Calculated properties

Compound; Symmetry; Functional; Result
PtZnAl; No. 63; DFT-r2SCAN; "magnitude of the Al quadrupole coupling constant 1.86 MHz; highest nuclear quadrupole resonance frequency of aluminum 0.523 MHz"
CaLa2Ru; R3m; DFT-r2SCAN; "magnitude of the Ru quadrupole coupling constant 27.4 MHz; highest nuclear quadrupole resonance frequency of ruthenium 8.22 MHz"
PaTeClO₆; No. 74; DFT-r2SCAN; "magnitude of the Cl quadrupole coupling constant 121 MHz; highest nuclear quadrupole resonance frequency of chlorine 60.6 MHz"
ScZr₂Rh₃; No. 123; DFT-r2SCAN; "magnitude of the Zr quadrupole coupling constant 4.06 MHz; highest nuclear quadrupole resonance frequency of zirconium 1.22 MHz"
Ba2CoNpO6; Fm-3m; r2SCAN+U; "magnitude of the Co quadrupole coupling constant 100 MHz; highest nuclear quadrupole resonance frequency of cobalt 21.5 MHz; main component Vzz of the EFG tensor at O 3.80 ×10²¹ V/m²; quadrupole asymmetry parameter for oxygen 0.08; magnitude of the O quadrupole coupling constant 2.35 MHz; highest nuclear quadrupole resonance frequency of oxygen 0.705 MHz"
Mg₃Ir₂Al; No. 227; DFT-r2SCAN; "magnitude of the Al quadrupole coupling constant 6.25 MHz; highest nuclear quadrupole resonance frequency of aluminum 1.88 MHz"
Am₂Pd₂Zn; No. 71; DFT-r2SCAN; "magnitude of the Zn quadrupole coupling constant 19.5 MHz; highest nuclear quadrupole resonance frequency of zinc 5.21 MHz"
Rb₃MnIn₃Br₈; No. 166; r2SCAN+U+rVV10; "magnitude of the Mn quadrupole coupling constant 1.62 MHz; highest nuclear quadrupole resonance frequency of manganese 0.485 MHz; main component Vzz of the EFG tensor at In 2.55 ×10²¹ V/m²; quadrupole asymmetry parameter for indium 0.49; magnitude of the In quadrupole coupling constant 47.7 MHz; highest nuclear quadrupole resonance frequency of indium 7.79 MHz"
RbAuI₂Br₆; No. 2; r2SCAN+rVV10; "magnitude of the I quadrupole coupling constant 2782 MHz; highest nuclear quadrupole resonance frequency of iodine 834 MHz"
Sr₄HfO₆; No. 167; DFT-r2SCAN; "magnitude of the O quadrupole coupling constant 0.691 MHz; highest nuclear quadrupole resonance frequency of oxygen 0.184 MHz"
NiCuIn4; I4/mcm; DFT-r2SCAN; "magnitude of the In quadrupole coupling constant 260 MHz; highest nuclear quadrupole resonance frequency of indium 42.1 MHz"
Zr3NiIr2ZnGa2; Amm2; DFT-r2SCAN; "magnitude of the Zn quadrupole coupling constant 5.82 MHz; highest nuclear quadrupole resonance frequency of zinc 1.70 MHz; main component Vzz of the EFG tensor at Ga 2.79 ×10²¹ V/m²; quadrupole asymmetry parameter for gallium 0.74; magnitude of the Ga quadrupole coupling constant 11.5 MHz; highest nuclear quadrupole resonance frequency of gallium 6.26 MHz"
CuScTe₂; No. 156; r2SCAN+rVV10; "magnitude of the Sc quadrupole coupling constant 0.230 MHz; highest nuclear quadrupole resonance frequency of scandium 0.049 MHz"
Nb2VSi2; P4/mbm; DFT-r2SCAN; "magnitude of the V quadrupole coupling constant 1.35 MHz; highest nuclear quadrupole resonance frequency of vanadium 0.289 MHz; main component Vzz of the EFG tensor at Si 1.43 ×10²¹ V/m²; quadrupole asymmetry parameter for silicon 0.04"
La₂Au₂Zn; No. 127; DFT-r2SCAN; "magnitude of the Zn quadrupole coupling constant 6.66 MHz; highest nuclear quadrupole resonance frequency of zinc 2.00 MHz"
C22H28I2N4O2PtS2; P-1; r2SCAN+rVV10; "magnitude of the S quadrupole coupling constant 30.9 MHz; highest nuclear quadrupole resonance frequency of sulfur 15.8 MHz; main component Vzz of the EFG tensor at I 67.8 ×10²¹ V/m²; quadrupole asymmetry parameter for iodine 0.20; magnitude of the I quadrupole coupling constant 1127 MHz; highest nuclear quadrupole resonance frequency of iodine 336 MHz"
CaMg₂OsH₈; No. 164; DFT-r2SCAN; "magnitude of the Mg quadrupole coupling constant 2.89 MHz; highest nuclear quadrupole resonance frequency of magnesium 0.866 MHz"
LaNb₂Ga₄; No. 139; DFT-r2SCAN; "magnitude of the Nb quadrupole coupling constant 62.8 MHz; highest nuclear quadrupole resonance frequency of niobium 10.5 MHz; main component Vzz of the EFG tensor at Ga -7.39 ×10²¹ V/m²; quadrupole asymmetry parameter for gallium 0.12; magnitude of the Ga quadrupole coupling constant 30.6 MHz; highest nuclear quadrupole resonance frequency of gallium 15.3 MHz"
MnNi₅Zn₂; No. 139; DFT-r2SCAN; "magnitude of the Zn quadrupole coupling constant 3.87 MHz; highest nuclear quadrupole resonance frequency of zinc 1.16 MHz"
Cs₂CaP₂O₆; No. 166; DFT-r2SCAN; "magnitude of the Ca quadrupole coupling constant 1.93 MHz; highest nuclear quadrupole resonance frequency of calcium 0.413 MHz; main component Vzz of the EFG tensor at P -0.61 ×10²¹ V/m²; quadrupole asymmetry parameter for phosphorus 0.00; main component Vzz of the EFG tensor at O 8.15 ×10²¹ V/m²; quadrupole asymmetry parameter for oxygen 0.26"
SrCaZn₃; No. 63; DFT-r2SCAN; "magnitude of the Ca quadrupole coupling constant 0.637 MHz; highest nuclear quadrupole resonance frequency of calcium 0.136 MHz"
BaPdZnSn₂; No. 129; DFT-r2SCAN; "magnitude of the Pd quadrupole coupling constant 48.5 MHz; highest nuclear quadrupole resonance frequency of palladium 14.6 MHz; main component Vzz of the EFG tensor at Zn -2.75 ×10²¹ V/m²; quadrupole asymmetry parameter for zinc 0.00; magnitude of the Zn quadrupole coupling constant 8.11 MHz; highest nuclear quadrupole resonance frequency of zinc 2.43 MHz"
Cr₂MnFeN; No. 123; DFT-r2SCAN; "magnitude of the Mn quadrupole coupling constant 8.36 MHz; highest nuclear quadrupole resonance frequency of manganese 2.51 MHz; main component Vzz of the EFG tensor at Fe -0.96 ×10²¹ V/m²; quadrupole asymmetry parameter for iron 0.00; main component Vzz of the EFG tensor at N 1.68 ×10²¹ V/m²; quadrupole asymmetry parameter for nitrogen 0.00"
Sr₂Pd₆InGe; No. 12; DFT-r2SCAN; "magnitude of the In quadrupole coupling constant 470 MHz; highest nuclear quadrupole resonance frequency of indium 78.4 MHz; main component Vzz of the EFG tensor at Ge -12.9 ×10²¹ V/m²; quadrupole asymmetry parameter for germanium 0.02; magnitude of the Ge quadrupole coupling constant 61.1 MHz; highest nuclear quadrupole resonance frequency of germanium 10.2 MHz"